First-principles data

When Ag2GaAlO4 (I-4) is calculated with DFT (PBEsol) (remark: doubtful: the gap is so narrow that the bands may be inverted), the effective mass of electrons is 0.23 m_0.
We ran SOGGA on ZnSnGePAs (P1) and found that its formation energy per atom is -0.03 eV/atom.
We ran BLYP+D3 on alpha-oxygen (O) (under 1.5 GPa) (remark: without LO-TO splitting) and found that its highest Γ-point phonon frequency is 1478 cm-1.
When Y₂O(CN₂)₂ (C2/c) (temperature: 300 K) is calculated with r2SCAN meta-GGA, the third- to second-order force ratio F3/F2 in percent at classical thermal displacements is 15, the four-phonon percentage of the total scattering rate of heat-carrying phonons is 6 and the wave-like tunneling share of κL in percent is 8.